Computed values

cubic calcium telluride (100) deposited on cubic cadmium sulfide (110)
functional: r2SCAN+rVV10
separation work: 0.40 J m-2
shortest nearest-neighbor distance across the interface: 2.78 angstrom
dipole-induced potential shift at the interface: -0.99 eV

Im-3 IrAs3(110) on I-42d AgInSe2(110)
functional: r2SCAN+rVV10
separation work: 1.19 J m-2
shortest nearest-neighbor distance across the interface: 2.41 angstrom
dipole-induced potential shift at the interface: -0.44 eV

cubic nickel monoaluminide (110) deposited on cubic potassium telluride (110)
functional: r2SCAN+rVV10
remark: this method failed a lab check: work of separation
separation work: 0.63 J m-2

tetragonal tantalum tetratelluride (100) deposited on tetragonal copper dialuminide (101)
functional: r2SCAN+rVV10
separation work: 0.92 J m-2
shortest nearest-neighbor distance across the interface: 2.57 angstrom
contact potential difference Φ(TaTe4) − Φ(CuAl2): 0.20 eV

Cmcm Hf3AlN(001) on P-3m1 PtSe2(0001)
functional: r2SCAN+rVV10
separation work: 1.83 J m-2
shortest nearest-neighbor distance across the interface: 2.59 angstrom
contact potential difference Φ(Hf3AlN) − Φ(PtSe2): -1.24 eV

trigonal platinum diselenide (0001) deposited on tetragonal zirconia (101)
functional: r2SCAN+rVV10
remark: this method failed a lab check: work of separation
separation work: 0.571 J m-2

cubic titanium nitride (100) deposited on hexagonal YGa2 (0001)
functional: r2SCAN+rVV10
separation work: 1.83 J m-2
shortest nearest-neighbor distance across the interface: 2.39 angstrom
contact potential difference Φ(TiN) − Φ(YGa2): -0.943 eV

hexagonal titanium monoselenide (10-10) deposited on cubic MgAg (110)
functional: r2SCAN+rVV10
separation work: 1.03 J m-2
shortest nearest-neighbor distance across the interface: 2.53 angstrom
contact potential difference Φ(TiSe) − Φ(MgAg): -0.00103 eV